First-principles data

- sulvanite-type copper vanadium selenide, (100) face, terminated by a half-occupied layer of Cu over 2 Se, from the bulk band edges: HSE06 surface electron affinity 3.1 eV
- ordered Sn0.1Ge0.3Si0.6 (space group I-4m2), under uniaxial strain of -3% in the [110] direction: r²SCAN mean transverse strain 0.856 %
- LaYIn (space group P63/mmc): r²SCAN shear modulus 26.5 GPa, Young's modulus 67.0 GPa, Poisson ratio 0.26, density 6.18 g/cm³, hydrostatic bulk modulus 46.2 GPa, universal anisotropy index 0.37
- SrV10O15 (space group Cmce), +3% uniaxial strain along [010], other dimensions held: PBEsol mean distance to the nearest neighbour 1.970 Å, shortest distance from O to its first shell of neighbours 1.884 Å, longest distance from O to its first shell of neighbours 2.214 Å
- Ba6In2ON (space group Fm-3m): MACE-MPA-0 (machine-learned potential) volume 35 Å³ per atom
- Y3Ag4Sn2Si2 (space group Immm): r²SCAN unscreened plasma energy of free electrons 2.92 eV, least unscreened plasma energy over polarisations 1.97 eV, lowest plasmon 13.18 eV, sunlight absorbed by an opaque piece 49 %, daylight through a 10 nm film 23 %, width of hyperbolic range 0.00 eV
- thallium metavanadate (TlVO3) (space group Pbcm), electron carriers: HSE06 + SOC highest power factor over relaxation time (300 K) 11 ×10¹⁰ W/(m K² s), highest power factor over relaxation time (600 K) 18 ×10¹⁰ W/(m K² s), highest power factor over relaxation time (900 K) 21 ×10¹⁰ W/(m K² s)
- LaAu2ZnGa2 (space group P-3m1), (11-20) face, t_film = 4.4 Å: PBEsol surface energy 1.0 J/m²
- TaWSe4 (space group Pm): r2SCAN+rVV10 mean Bader basin volume (Ta) 13.4 Å³, mean Bader basin volume (W) 14.9 Å³, mean Bader basin volume (Se) 24.9 Å³
- Ni3Si (space group Pm-3m), +2% biaxial strain in the (110) plane: LDA volume 10 Å³ per atom
- NiPd7Pt4 (space group P-3m1): r²SCAN nearest neighbours (Ni–Pd) 2.57 Å, nearest neighbours (Pd–Pd) 2.75 Å, nearest neighbours (Pt–Pt) 2.75 Å
- CaGa2As2 (space group P63/mmc), temp. 600 K: r²SCAN frequency below which heat is carried (50%) 67 cm-1, frequency below which heat is carried (90%) 142 cm-1
- Ra3Bi2MgO9 (space group P-3m1): r²SCAN electrons per atom (filled shells, Bi 6s) 1.0, band centre from the Fermi level (filled shells, Bi 6s) -8.61 eV, electrons per atom (filled shells, Bi 6p) 1.1, band centre from the Fermi level (filled shells, Bi 6p) -3.76 eV, electrons per atom (filled shells, O 2p) 5.2, band centre from the Fermi level (filled shells, O 2p) -1.47 eV
- amorphous SiO2/HfO2 with a mixed-oxide dipole layer (50% In, 50% Mg): r²SCAN (remark: a learned potential made the glass) threshold shift -0.242 V, added thickness 1.93 Å, energy per cation from its crystalline oxide 0.207 eV
- ZrVSi (space group P4/nmm): r²SCAN density of states within about 0.2 eV of the Fermi level 0.457 states/eV per atom
- YZrSb (space group P4/nmm): r2SCAN+SOC density of states within about 0.2 eV of the Fermi level 0.860 states/eV per atom
- Sc4C2SbSe (space group P-6m2): r²SCAN permittivity at 633 nm (ε1) 8.4, permittivity at 633 nm (ε2) 11
- amorphous Si77B23 oxynitride with 50% N: r2SCAN+rVV10 (remark: a learned potential made the glass) electronic dielectric constant 3.07, static dielectric constant 6.06
- Cu5AuAl2 (space group Pbam): r²SCAN resistivity times mean free path along worst axis 8.43 ×10⁻¹⁶ Ω m²
- Zn2TiSnO6 (space group R3): PBEsol lowest optical phonon at the zone centre (negative if imaginary) 117.1 cm⁻¹
- ordered Ta0.0625Nb0.9375 (space group Cmmm): r²SCAN plasma frequency 7.55 eV, rms Fermi velocity 5.34 ×10⁵ m/s, resistivity times mean free path 4.98 ×10⁻¹⁶ Ω m², lowest plasma frequency 7.13 eV, highest plasma frequency 8.23 eV, resistivity times mean free path along best axis 4.19 ×10⁻¹⁶ Ω m²
- tetragonal Hf3Si2(110) on fcc Cu(100), coincidence cell 4: r2SCAN+rVV10 work of separation 3.87 J/m², shortest distance across 2.24 Å, contact potential -0.231 eV
- CsPbCO3F (space group P-6m2), +1.5% biaxial strain in the (0001) plane: HSE06 (remark: doubtful) lowest optical phonon at the zone centre (negative if imaginary) -93.64 cm⁻¹
- Rb3BaMn2F9 (space group P-3m1): r2SCAN+U nearest neighbours (Mn–F) 2.08 Å, nearest neighbours (Ba–F) 2.53 Å, nearest neighbours (Rb–F) 2.87 Å
- NaLi2ScBr6 (space group C2): r2SCAN+rVV10 hole mass (along b) 1.7 m_e, hole mass (at 4° from a) 1.7 m_e, hole mass (at 4° from the normal to the ab plane) 11 m_e
- NbCo4B2 (space group Cmmm): r²SCAN elastic constant (C11) 390 GPa, elastic constant (C12) 179 GPa, elastic constant (C13) 216 GPa, elastic constant (C22) 399 GPa, elastic constant (C23) 170 GPa, elastic constant (C33) 387 GPa
- Cu2BeSnTe4 (space group I-42m): r2SCAN+rVV10 bulk modulus 56 GPa
- CsN (space group Immm): HSE06 computed least direct gap 1.05 eV
- largely disordered Sr in contact with a-ZrO2, interfacial oxygen 4.5 nm⁻²: r²SCAN (remark: a learned potential made the glass) work function of the parted electrode 2.844 eV
- stannite-type Cu2HgGeS4: PBEsol computed band gap 0.0 eV [experimental value: Cu2HgGeS4 (high-temperature orthorhombic, Pmn21): band gap 1.6 eV]
- Fe2PtCu (space group Pmmn): r²SCAN field gradient Vzz (Fe) 2.35 ×10²¹ V/m², field gradient Vzz (Cu) -0.27 ×10²¹ V/m², quadrupole coupling size (Cu) 1.44 MHz, highest NQR line (Cu) 0.726 MHz
- Ba5Ge2N6 (space group C2/c): r²SCAN bulk over shear modulus 2.71, longitudinal sound speed 4.20 km/s, transverse sound speed 2.09 km/s, mean sound speed 2.34 km/s, Debye temperature 256 K, minimum lattice thermal conductivity 0.63 W/(m K)